GGA-PBEsol predicts that trigonal ScInGaN3 in P3m1 has a unit cell volume (6 atoms) of 66.28 Å³.
r²SCAN gives TlCu3Ti2Se5 in Cmcm a volume of the conventional unit cell (Z = 4) of 887.0 Å³ and a volume per atom of 20.16 Å³.
MACE-MPA-0 (machine-learned potential) gives PbCaFeNbO6 in F-43m a conventional cell volume of 516.1 Å³ and a number of formula units Z of 4.
GGA-PBEsol predicts that rhombohedral NiCoO2 in R-3m has a unit cell volume (hexagonal axes, 12 atoms) of 111.7 Å³.
GGA-PBEsol gives monoclinic Li2CdPbO4 in P2/m (remark: doubtful: it relaxed to a cell whose proportions differ from the given one's by over 8%) a cell volume V of 92.63 Å³, a number of atoms in the cell of 8 and a volume per atom of 11.58 Å³.
GFN1-xTB (tight binding) gives trigonal Mo4S5Se3 in P3m1 (remark: doubtful: it relaxed to a cell whose proportions differ from the given one's by over 8%) a conventional cell volume of 224.5 Å³ and a number of formula units Z of 1.
r²SCAN gives monoclinic Ti4VC4 in C2/m a volume of the unit cell (Z = 2) of 196.6 Å³.
MACE-MPA-0 (machine-learned potential) gives tetragonal SnCd4Se5 in I-4 a unit-cell volume of 640.9 Å³ and a number of atoms in the cell of 20.
SevenNet-l3i5 (machine-learned potential) predicts that cubic HfPtNiAl in F-43m has a unit cell volume of 249.7 Å³ and a number of formula units Z of 4.
r²SCAN gives tetragonal Sr2ZrTiN4 in P4mm a volume of the unit cell (8 atoms) of 125.8 Å³.
r²SCAN gives orthorhombic Au7GaGe2 in Cmmm a unit cell volume of 390.2 Å³ and a number of atoms in the cell of 20.
GGA-PBEsol predicts that NiCu2 in P-3m1 has a volume of the unit cell of 32.76 Å³ and a number of formula units Z of 1.
HSE predicts that orthorhombic LaPtGe in Fdd2 has a unit cell volume of 551.3 Å³, a number of formula units Z of 8 and a volume per atom of 22.97 Å³.
DFT-LDA gives Pb2AlNbO6 in Pmm2 a volume of the unit cell (Z = 1) of 118.8 Å³.
r²SCAN gives Sc3Cu4Ga7 in C2/m a conventional cell volume of 438.2 Å³ and a number of formula units Z of 2.
r2SCAN+rVV10 gives monoclinic TaSnPtS6 in Cm a unit cell volume (18 atoms) of 378.6 Å³ and a volume per atom of 21.03 Å³.
r²SCAN gives hexagonal CaRh6GeBi3 in P-6m2 a cell volume (11 atoms) of 202.8 Å³.
GGA-PBEsol gives orthorhombic Rb2AsPSe6 in Imm2 a unit cell volume of 599.6 Å³ and a number of formula units Z of 2.
r2SCAN+rVV10 gives orthorhombic ZnCrS2 in I212121 a volume of the unit cell (Z = 4) of 317.1 Å³.
r²SCAN gives tetragonal Mn2Fe in I4/mmm a unit cell volume of 82.08 Å³, a number of atoms in the cell of 6 and a volume per atom of 13.68 Å³.
r²SCAN gives orthorhombic Ba2Mg6Si2Ge in Imm2 a cell volume V of 1144 Å³ and a number of formula units Z of 4.
SevenNet-0 (machine-learned potential) predicts that rhombohedral TlYS2 in R-3m has a cell volume (hexagonal axes) of 320.9 Å³ and a number of formula units Z of 3.
GGA-PBE gives YFe2BGe in Cmcm a unit cell volume of 287.0 Å³ and a number of formula units Z of 4.
HSE gives rhombohedral SnPbS2 in R-3m a volume of the unit cell (hexagonal axes, 12 atoms) of 307.0 Å³.